Formula  Symmetry  Case  Theory  Result
Ag2TlPBr6  R-3  -  DFT (PBEsol)  lowest optical phonon at the zone centre (negative if imaginary) 23.62 cm⁻¹; mean electronic relative permittivity 5.747; long-wavelength refractive index (mean over directions) 2.397
CsPrCdSe3  Cmcm  -  r2SCAN+rVV10  bulk over shear modulus 1.59; longitudinal sound speed 2.95 km/s; transverse sound speed 1.73 km/s; mean sound speed 1.92 km/s; Debye temperature 178 K; minimum lattice thermal conductivity 0.35 W/(m K)
Sc6SbP2S3  C2/m  -  DFT (r2SCAN)  nearest neighbours (Sc–S) 2.57 Å; nearest neighbours (Sc–P) 2.60 Å; nearest neighbours (Sc–Sb) 2.81 Å
HfPdSi2  Pmc2_1  -  PET-OMAD-S (machine-learned potential)  shear modulus (Hill average) 54.67 GPa; Young's modulus (Hill average) 145.3 GPa; Poisson's ratio (Hill average) 0.329; longitudinal speed of sound in a polycrystal 4.903 km/s; transverse speed of sound in a polycrystal 2.477 km/s; elastic Debye temperature 328.8 K
MgAl2GeN4  I-4  -  DFT (r2SCAN)  density 3.903 g/cm³; mean distance to the nearest neighbour 1.906 Å; lattice constant a 4.445 Å; lattice constant c 8.911 Å; mean distance from the Al site to its 4 nearest neighbours 1.894 Å
ordered BaHf0.5Ti0.5N2  P4mm  -  DFT (r2SCAN)  largest shear thickness coupling k2 3.9 %; largest clamped film e31f 1.09 C/m²; largest harvesting figure 6.1 GPa
Si1−xGex (x = 0.3125)/Si0.375Ge0.5Sn0.125 grown on Si0.25Ge0.75(001)  -  -  HSE06+SOC  electron barrier from the first layer into the second 0.353 eV; hole barrier from the first layer into the second -0.391 eV; computed first layer's gap 0.730 eV; computed second layer's gap 0.693 eV
InGa2N3  Cmc2_1  at T = 300 K  DFT (r2SCAN)  lattice thermal conductivity 66 W/(m K); isotopically pure lattice thermal conductivity 70 W/(m K); lattice thermal conductivity in 100 nm grains 21 W/(m K); lattice thermal diffusivity 28 mm²/s; isochoric heat capacity 2.40 MJ/(m³ K); heat capacity weighted anharmonic linewidth percent of frequency 0.26